Simulation summary

CdS(111)A (F-43m) on top of InSe(0001) (P-6m2) / r2SCAN+rVV10 with HSE06 band edges / valence offset (film less substrate): 0.240 eV / conduction offset (film less substrate): 1.25 eV
CaB2O4(001) (Pbcn) on top of TiNiSn(110) (F-43m) / r2SCAN+rVV10 with HSE06 band edges / valence offset (film less substrate): -4.00 eV / conduction offset (film less substrate): 2.62 eV
Si(110) (Fd-3m) on top of HoNiSb(110) (F-43m) / r2SCAN+rVV10 with HSE06 band edges (remark: 4f levels left out) / valence offset (film less substrate): -0.30 eV / conduction offset (film less substrate): 0.40 eV
CdS(100) (F-43m) on top of CaHCl(001) (P4/nmm) / r2SCAN+rVV10 with HSE06 band edges / valence offset (film less substrate): 1.05 eV / conduction offset (film less substrate): -1.76 eV
Fm-3m SrO(100) on P63/mmc InSe(0001) / r2SCAN+rVV10 with HSE06 band edges / valence offset (film less substrate): 0.716 eV / conduction offset (film less substrate): 4.37 eV
Ge(110) (Fd-3m) on top of Si3N4(10-10) (P31c) / r2SCAN+rVV10 with HSE06 band edges / valence offset (film less substrate): 2.00 eV / conduction offset (film less substrate): -3.47 eV
Pbam PbZrO3(011) on Pnma GeS(100) / r2SCAN+rVV10 with HSE06 band edges / valence offset (film less substrate): -1.90 eV / conduction offset (film less substrate): -0.0527 eV
R-3m SrCN2(01-12) on R-3m Ba3P2O8(0001) / r2SCAN+rVV10 with HSE06 band edges / valence offset (film less substrate): 1.47 eV / conduction offset (film less substrate): -1.18 eV